Crystal	Space group	Case	Functional	Remark	Result
BaSr2GaO4F	I4/mcm	holes	r2SCAN + spin-orbit coupling	-	Seebeck coefficient at 900 K and a carrier concentration of 1e+18 cm⁻³ 824 uV/K; Seebeck coefficient at 900 K and a carrier concentration of 1e+19 cm⁻³ 625 uV/K; Seebeck coefficient at 900 K and a carrier concentration of 1e+20 cm⁻³ 427 uV/K; Seebeck coefficient at 900 K and a carrier concentration of 1e+21 cm⁻³ 230 uV/K
monoclinic Ba2Ca3Pt2 intermetallic	No. 12	-	DFT (r2SCAN)	-	C11 24.6 GPa; C12 21.0 GPa; C13 12.0 GPa; C22 53.7 GPa; C23 17.7 GPa; C33 38.9 GPa
Mo2B on top of SiGe(110)	-	-	r2SCAN with HSE06 band edges	this method failed its lab check	barrier height ΦBn 0.65 eV; barrier height ΦBp 0.39 eV
Mg2CdTe3	Cc	-	hybrid DFT (HSE06)	-	theoretical energy gap 2.64 eV
monoclinic niobium aluminum carbide NbAl2C3	No. 14	-	r2SCAN+rVV10	-	total magnetic moment per atom 0.00 μB/atom
orthorhombic YCl2F	No. 71	-	r2SCAN+rVV10	-	hull distance 57 meV atom⁻¹; cohesive energy Ec 5.22 eV per atom; mass per unit volume 3.05 g/cm³
orthorhombic Y3Ag4Ge2Si2	No. 71	-	DFT (r2SCAN)	-	Vzz(Ag) -3.05 ×10²¹ V/m²; asymmetry parameter of the electric field gradient at Ag 0.21; Vzz(Ge) 8.70 ×10²¹ V/m²; asymmetry parameter of the electric field gradient at Ge 0.63; Ge quadrupolar coupling magnitude 41.2 MHz; highest-frequency Ge NQR line 6.65 MHz
Ag3PSe4	Pmn21	-	DFT (r2SCAN)	signs depend on the cell's orientation	ionic contribution to the electro-optic coefficient r33 2.88 pm/V; ionic contribution to the electro-optic coefficient r23 -1.72 pm/V; ionic contribution to the electro-optic coefficient r13 -1.42 pm/V; ionic contribution to the electro-optic coefficient r51 -1.04 pm/V; ionic contribution to the electro-optic coefficient r42 -0.26 pm/V